## Pd (001) bonded to BeO (10−10)
r²SCAN+rVV10 with HSE06 band edges results
Schottky barrier Φn: 5.72 eV